Simulation summary

Bi<sub>2</sub>MgTiO<sub>6</sub> (bismuth magnesium titanate) in P4mm, tetragonal by r2SCAN shifted to the HSE06 gap => n<sub>o</sub>(589 nm) 2.52, refractive index for 589 nm light polarised parallel to the c-axis 2.32